[PBEsol] Al2SnSe2S2 (space group No. 15): cell volume V (Z = 4) = 659.1 Å³, volume per atom = 23.54 Å³
[HISS] Sc2Cu9Ga (space group P4/mmm): cell volume V (12 atoms) = 167.7 Å³
[PBEsol] Ti2Sn (space group No. 194): cell volume V = 106.1 Å³, number of formula units Z = 2
[r2SCANh] hcp hafnium: cell volume V (2 atoms) = 45.06 Å³, volume per atom = 22.53 Å³
[PET-OMat-S (machine-learned potential)] B6N3As2P (space group No. 157): cell volume V = 114.1 Å³, number of formula units Z = 1, volume per atom = 9.508 Å³
[PBEsol] V3MoGe8 (space group Immm): cell volume V (Z = 2) = 347.3 Å³, volume per atom = 14.47 Å³
[vdW-DF-cx] Mg2IrAl3 (space group No. 166): cell volume V (hexagonal axes, Z = 3) = 304.6 Å³, volume per atom = 16.92 Å³
[r2SCAN+rVV10] orthorhombic BeSiN2 (space group Pna21): cell volume V = 133.0 Å³, number of formula units Z = 4
[HSEsol] Ti4Fe (space group No. 87): cell volume V (10 atoms) = 148.6 Å³
[r2SCAN] PbCd5Se4Te2 (space group No. 156): cell volume V (12 atoms) = 392.2 Å³
[PBE+D3(BJ)] SbNbS4 (space group No. 82): cell volume V = 324.7 Å³, number of atoms in the cell = 12
[r2SCAN] NaTl2F3 (space group No. 139): cell volume V = 227.6 Å³, number of formula units Z = 2, volume per atom = 18.97 Å³
[PBEsol] KScZr2O6 (space group No. 121): cell volume V (20 atoms) = 252.5 Å³, volume per atom = 12.62 Å³
[PBEsol] Ba3Lu2O6 (space group No. 139): cell volume V (22 atoms) = 386.4 Å³
[r2SCAN] RuTaO4 (space group No. 109): cell volume V = 269.0 Å³, number of atoms in the cell = 24
[PBEsol] In3AlN4 (space group No. 6): cell volume V = 112.8 Å³, number of atoms in the cell = 8, volume per atom = 14.10 Å³
[r2SCAN] CoNi2B3 (space group No. 38): cell volume V = 187.1 Å³, number of formula units Z = 4
[BEEF-vdW] AgCu6 (space group No. 166): cell volume V (hexagonal axes) = 279.5 Å³, number of atoms in the cell = 21
[HSEsol] zinc diarsenide (space group No. 14): cell volume V = 548.4 Å³, number of atoms in the cell = 24
[r2SCAN0] HoGeF7 (space group No. 14): cell volume V = 454.7 Å³, number of atoms in the cell = 36
[MACE-MPA-0 (machine-learned potential)] NiAgPd2Al2 (space group No. 156): cell volume V = 87.08 Å³, number of atoms in the cell = 6
[PBEsol] tricadmium silicate (space group No. 129): cell volume V (18 atoms) = 233.3 Å³, volume per atom = 12.96 Å³
[r2SCAN] strontium tantalum oxynitride (space group No. 20): cell volume V = 522.4 Å³, number of formula units Z = 8
[MACE-MPA-0 (machine-learned potential)] Ca2HfSnO6 (space group No. 38): cell volume V = 278.4 Å³, number of atoms in the cell = 20, volume per atom = 13.92 Å³